{"formula": "YCu3O3", "sg": "P2/c", "xc": "r2SCAN meta-GGA", "unit cell volume [Å³]": 189.1, "number of atoms in the cell": 14}
{"formula": "GaBAs2", "sg": "R3m", "xc": "DFT (PBEsol)", "volume of the unit cell (hexagonal axes, 12 atoms) [Å³]": 217.9}
{"formula": "Co3Zn4", "sg": "I4/mmm", "xc": "r2SCAN meta-GGA", "unit cell volume [Å³]": 173.7, "number of atoms in the cell": 14}
{"formula": "1T-HfS2", "xc": "DFT-LDA", "unit cell volume [Å³]": 62.16, "number of formula units Z": 1}
{"formula": "Ca2(O2)F2", "sg": "C2/m", "xc": "r²SCAN+rVV10", "unit cell volume (12 atoms) [Å³]": 156.6}
{"formula": "MgSnSeTe", "sg": "P4/mmm", "xc": "DFT (PBE)", "volume of the unit cell [Å³]": 109.1, "number of formula units Z": 1, "volume per atom [Å³]": 27.26}
{"formula": "InZnF3", "sg": "Pm-3m", "xc": "PET-MAD-S 1.6 (machine-learned potential)", "unit cell volume (5 atoms) [Å³]": 69.82, "volume per atom [Å³]": 13.96}
{"formula": "TiIr2In", "sg": "P4/mmm", "xc": "DFT (PBEsol)", "cell volume [Å³]": 62.65, "number of formula units Z": 1}
{"formula": "Mn2Sb3Te", "sg": "Pm", "xc": "r2SCAN meta-GGA", "unit cell volume [Å³]": 152.6, "number of formula units Z": 1}
{"formula": "beta-O", "sg": "R-3m", "xc": "DFT-LDA", "conventional cell volume (hexagonal axes) [Å³]": 83.87, "number of atoms in the cell": 6}
{"formula": "AcMnGa3", "sg": "Pm-3m", "xc": "SCAN", "unit-cell volume [Å³]": 105.6, "number of formula units Z": 1, "volume per atom [Å³]": 21.13}
{"formula": "CoNi3Al4", "sg": "Im-3m", "xc": "DFT-LDA", "remark": "doubtful", "unit-cell volume (Z = 2) [Å³]": 181.2}
{"formula": "Sn5C3Ge2", "sg": "Imm2", "xc": "DFT (PBE)", "conventional cell volume [Å³]": 419.0, "number of atoms in the cell": 20}
{"formula": "Mg3HgTe4", "sg": "P-43m", "xc": "r²SCANh", "unit-cell volume [Å³]": 271.3, "number of formula units Z": 1}
{"formula": "TaW2", "sg": "I4/mmm", "xc": "PET-OMAD-S (machine-learned potential)", "cell volume V (Z = 2) [Å³]": 97.74, "volume per atom [Å³]": 16.29}
{"formula": "BaAl2C2", "sg": "P-3m1", "xc": "DFT (PBEsol)", "cell volume V [Å³]": 75.27, "number of formula units Z": 1, "volume per atom [Å³]": 15.05}